DFT results

[PBEsol+DMFT] orthorhombic W₂VC₂N (#38), at the lattice parameters of NbW₂C₂N: electronic heat capacity coefficient γ = 1.896 mJ/(mol K²)
[PBEsol+DMFT] C11b NbSi2 (I4/mmm), +6.75% shear strain between [100] and [001]: electronic heat capacity coefficient γ = 2.346 mJ/(mol K²); vs measured: unstrained NbSi2 (P6222): Sommerfeld coefficient 3.45 mJ/(mol K²) (low-temperature specific heat)
[r2SCAN+U] tetragonal CrFeTeO₆ (#102): isochoric heat capacity (50 K) = 11.7 J/(mol K), isochoric heat capacity (100 K) = 50.4 J/(mol K), isochoric heat capacity (200 K) = 119.7 J/(mol K), isochoric heat capacity (298 K) = 160.2 J/(mol K), isochoric heat capacity (600 K) = 204.3 J/(mol K), isochoric heat capacity (1000 K) = 216.9 J/(mol K)
[r2SCAN+rVV10] melt-quenched amorphous Si₀.₆₉Mg₀.₃₁O₀.₄₆₁N₀.₈₁₉ (remark: a learned potential made the glass): vibrational entropy at 300 K = 1.49 k_B per atom, zero-point energy = 100 meV/atom
[r2SCAN+U] orthorhombic BaW₃O₉ (barium tungsten oxide) (#51): energy above hull = 7 meV/atom, states at Fermi level = 0.09 per eV per atom, unenhanced Sommerfeld coefficient = 2.9 mJ/(mol K²), density = 7.56 g/cm³, states at Fermi level with spin-orbit coupling = 0.10 per eV per atom
[DFT (r2SCAN)] CdRhF6 (R-3): vibrational entropy (50 K) = 27.2 J/(mol K), vibrational entropy (100 K) = 71.2 J/(mol K), vibrational entropy (200 K) = 152.0 J/(mol K), vibrational entropy (298 K) = 214.4 J/(mol K), vibrational entropy (600 K) = 341.6 J/(mol K), vibrational entropy (1000 K) = 440.0 J/(mol K)
[PBEsol+DMFT] Sc2Ti3N4 (P-3m1): electronic heat capacity coefficient γ = 14.193 mJ/(mol K²)
[r2SCAN+U] triclinic BaFeS₂O₈ (#2): vibrational entropy (50 K) = 23 J/(mol K), vibrational entropy (100 K) = 76 J/(mol K), vibrational entropy (200 K) = 168 J/(mol K), vibrational entropy (298 K) = 240 J/(mol K), vibrational entropy (600 K) = 402 J/(mol K), vibrational entropy (1000 K) = 540 J/(mol K)
[DFT (r2SCAN)] SrPd3Ga4 (P4/mmm): energy above hull = 99 meV/atom, cohesive energy = 3.78 eV/atom, states at Fermi level = 0.40 per eV per atom, unenhanced Sommerfeld coefficient = 7.44 mJ/(mol K²), density = 7.43 g/cm³
[PBEsol+DMFT] cubic intermetallic TaNbW₂ (#225): electronic heat capacity coefficient γ = 6.600 mJ/(mol K²)
[DFT (r2SCAN)] TiMn2Ga4 (I4/mmm): energy above hull = 74 meV/atom, cohesive energy = 3.48 eV/atom, states at Fermi level = 0.44 per eV per atom, unenhanced Sommerfeld coefficient = 7.21 mJ/(mol K²), density = 7.05 g/cm³
[r2SCAN+rVV10] triclinic C₂₆H₁₈Mn₄N₂₀O₁₀ (#2): energy above hull = 299 meV/atom, cohesive energy = 5.11 eV/atom, states at Fermi level = 0.12 per eV per atom, unenhanced Sommerfeld coefficient = 22.6 mJ/(mol K²), density = 2.06 g/cm³
[DFT (r2SCAN)] tetragonal intermetallic Rh₅Cu (#123): energy above hull = 35 meV/atom, cohesive energy = 5.15 eV/atom, states at Fermi level = 1.26 per eV per atom, unenhanced Sommerfeld coefficient = 17.88 mJ/(mol K²), density = 11.93 g/cm³
[r2SCAN+rVV10, harmonic, at constant volume] orthorhombic Al₅Sb₃Te₃ (#25): harmonic heat capacity at 298 K by r2SCAN = 251 J/(mol K)
[DFT (r2SCAN)] rhombohedral Mn₂InCr₃Se₈ (manganese indium chromium selenide) (#166): isochoric heat capacity (50 K) = 99 J/(mol K), isochoric heat capacity (100 K) = 223 J/(mol K), isochoric heat capacity (200 K) = 307 J/(mol K), isochoric heat capacity (298 K) = 329 J/(mol K), isochoric heat capacity (600 K) = 344 J/(mol K), isochoric heat capacity (1000 K) = 347 J/(mol K)
[DFT (r2SCAN)] orthorhombic Ca₃Au₂Ge (calcium gold germanide) (#65): energy above hull = 78 meV/atom, cohesive energy = 3.57 eV/atom, states at Fermi level = 0.41 per eV per atom, unenhanced Sommerfeld coefficient = 5.88 mJ/(mol K²), density = 6.90 g/cm³, formation energy with spin-orbit coupling = -0.741 eV/atom
[PBEsol+DMFT] tetragonal IrCoGe (iridium cobalt germanide) (#129): electronic heat capacity coefficient γ = 13.761 mJ/(mol K²)
[r2SCAN+rVV10] amorphous Ge36Sn5Te59 (remark: a learned potential made the glass): vibrational entropy at 300 K = 5.65 k_B per atom, zero-point energy = 19.9 meV/atom
[DFT (r2SCAN)] rhombohedral intermetallic Zr₃Rh₄Zn (#166): energy above hull = 55 meV/atom, cohesive energy = 5.84 eV/atom, states at Fermi level = 0.80 per eV per atom, unenhanced Sommerfeld coefficient = 15.04 mJ/(mol K²), density = 9.34 g/cm³
[DFT (r2SCAN)] orthorhombic LiPr₄Ge₄ (lithium praseodymium germanide) (#62): energy above hull = 0.0 meV/atom, states at Fermi level = 0.42 per eV per atom, unenhanced Sommerfeld coefficient = 8.82 mJ/(mol K²), density = 6.16 g/cm³
[PBEsol+DMFT at 600 K with a fixed double counting] orthorhombic intermetallic TiV₅ZnGa (#65), double counting: fixed, bands: pbesol, kelvin: 600: magnetic ions' share of the states at the poorer edge of the gap by DMFT, taken as 0 if there is no gap or a wide band sets it = 0.00 %, electronic heat capacity coefficient by DMFT = 51.2 mJ/(mol K²)
[PBEsol+DMFT] monoclinic Hf₂Ti₂CrN₄ (hafnium titanium chromium nitride) (#8): electronic heat capacity coefficient γ = 18.432 mJ/(mol K²)
[DFT (r2SCAN)] rhombohedral intermetallic Mn₂Pd₃CuIn₂ (#160): energy above hull = 33 meV/atom, cohesive energy = 3.86 eV/atom, states at Fermi level = 0.33 per eV per atom, unenhanced Sommerfeld coefficient = 6.24 mJ/(mol K²), density = 9.42 g/cm³
[r2SCAN+rVV10] tetragonal In₄SnTe₃ (indium tin telluride) (#140): energy above hull = 112 meV/atom, cohesive energy = 2.91 eV/atom, states at Fermi level = 0.07 per eV per atom, unenhanced Sommerfeld coefficient = 1.28 mJ/(mol K²), density = 6.68 g/cm³, formation energy with spin-orbit coupling = -0.210 eV/atom
[DFT (r2SCAN)] BaMg2Pd (Cmcm): energy above hull = 0.0 meV/atom, cohesive energy = 2.82 eV/atom, states at Fermi level = 0.60 per eV per atom, unenhanced Sommerfeld coefficient = 5.64 mJ/(mol K²), density = 4.43 g/cm³
[PET-MAD, harmonic, at constant volume, on a structure that the potential relaxed and DFT didn't] InGa3O6 (C2/c): harmonic heat capacity at 298 K by a learned potential = 187 J/(mol K)
[DFT (r2SCAN)] monoclinic intermetallic PtGa₅ (#11): energy above hull = 0.0 meV/atom, cohesive energy = 3.64 eV/atom, states at Fermi level = 0.26 per eV per atom, unenhanced Sommerfeld coefficient = 3.60 mJ/(mol K²), density = 8.62 g/cm³, formation energy with spin-orbit coupling = -0.317 eV/atom
[DFT (r2SCAN)] tetragonal intermetallic NbNi₅Cu₂ (#139): energy above hull = 28 meV/atom, cohesive energy = 4.80 eV/atom, states at Fermi level = 0.43 per eV per atom, unenhanced Sommerfeld coefficient = 8.16 mJ/(mol K²), density = 9.28 g/cm³
[DFT (r2SCAN)] tetragonal intermetallic SrHfTaIr₂ (#119): energy above hull = 24 meV/atom, cohesive energy = 6.74 eV/atom, states at Fermi level = 0.60 per eV per atom, unenhanced Sommerfeld coefficient = 7.10 mJ/(mol K²), density = 12.63 g/cm³, formation energy with spin-orbit coupling = -0.673 eV/atom
[r2SCAN+rVV10] CePa3Se8 (R-3m): energy above hull = 46 meV/atom, cohesive energy = 5.56 eV/atom, states at Fermi level = 0.46 per eV per atom, unenhanced Sommerfeld coefficient = 13.0 mJ/(mol K²), density = 7.53 g/cm³, formation energy with spin-orbit coupling = -1.674 eV/atom
[DFT (r2SCAN)] monoclinic Y₃Sn₂Si₂ (yttrium tin silicide) (#12): energy above hull = 69 meV/atom, cohesive energy = 4.75 eV/atom, states at Fermi level = 0.44 per eV per atom, unenhanced Sommerfeld coefficient = 7.21 mJ/(mol K²), density = 5.55 g/cm³, formation energy with spin-orbit coupling = -0.721 eV/atom
[PBEsol+DMFT] monoclinic intermetallic NiAu₂(001) surface (#12), 13.4 Å thick film: electronic heat capacity coefficient γ = 12.369 mJ/(mol K²)